{"formula": "CsPrS2", "sg": "#166", "case": "at a temperature of 300 K", "xc": "r2SCAN+rVV10", "median free path (heat carriers) [nm]": 20, "median speed (heat carriers) [km/s]": 2.0, "median lifetime (heat carriers) [ps]": 12}
{"formula": "EuSbO4", "sg": "P21/c", "case": "at 600 K", "xc": "r²SCAN", "median free path (heat carriers) [nm]": 14, "median speed (heat carriers) [km/s]": 2.9, "median lifetime (heat carriers) [ps]": 4.8}